Task: estimate the r2SCAN result for B4C (Cm).
Answer: B–C nearest-neighbor distance 1.43 angstrom and shortest B–B bond length 1.74 angstrom

Q: What does r2SCAN give for MnPt12Zn3 (P4/mmm)?
A: The E_form is -0.4 eV per atom.